Simulation summary

cubic Au2MnAl in Fm-3m, no. 225; PBE; magnetization M: 0.97 μB per atom [lab value: saturation moment per atom = 1.05 μB (L21, spontaneous magnetisation at 4.2 or 5 K)]
orthorhombic HgZn2Se3(1 0 0) surface in Imm2, no. 44, 6.1 Å thin film; PBE+D3(BJ) (remark: doubtful: it includes the strain energy of another functional's geometry); surface energy σ: 0.48 J m-2
NaPSe2 in Pm; r²SCAN; average electron effective mass: 0.16 m_0
tetragonal Ra2TeF2 in I4/mmm, no. 139; the Wannier-Mott model (on r2SCAN's masses and permittivity); Wannier-Mott exciton binding energy: 0.306 eV; Wannier-Mott exciton radius: 5.8 angstrom
trigonal Hg2ZnS3 in P3m1, no. 156; PBEsol; heat of formation: -0.35 eV atom⁻¹
trigonal Hf2WCN2 in P3m1, no. 156; PBE; calculated bandgap energy: 0.00 eV
ordered Hf0.5Zr0.5O2(1 1 0) surface in I41/a, no. 88, 7.2 Å thin film; HSE06@PBE; calculated direct gap Eg,dir: 5.577 eV
WC-type MoC, compare: mixture; PBE; V_atom (PBE): 10.40 Å³/atom; PBE formation energy: -0.123 eV atom⁻¹ [lab value: formation enthalpy = -8.4 kJ/mol (simple hexagonal, 298 K)]
tetragonal Ca5AuGa2 in I4/mcm, no. 140; r²SCAN; magnetization M: 0.00 μB per atom
dolomite-type BaTi(BO3)2 in R-3, no. 148; HSE06; calculated min. direct gap: 4.23 eV
HgZnSSe in P3m1; PBEsol; calculated bandgap energy: 0.00 eV
ZnSe-based alloy (ZnTe fraction: 50%, dopant: Li, doping level: 10^18/cm³, growth temp.: 600 °C, anion share: 0.5); VASP (PBEsol with hybrid band edges); decimal logarithm of the hole number density per cubic centimetre: 15.05; log₁₀ of the charge carried by compensating defects in e per cm³: 17.68; solid solubility as log10(atoms/cm³): 19.89; supersaturation (μ − μ_sat): -0.269 eV
cubic Cs3BiF6 in Fm-3m, no. 225; HSE06; calculated min. direct gap: 6.06 eV
rhombohedral TlNbO3 in R-3, no. 148; PBEsol; volume: 17.0 Å³/atom
rhombohedral InAlO3 in R3m, no. 160; PBEsol (remark: doubtful); directional harmonic mean hole mass ⟨1/mh*⟩⁻¹: 1.458 m_0
monoclinic BaBeGeO4 in Cm, no. 8; r²SCAN; magnetization M: 0.00 μB per atom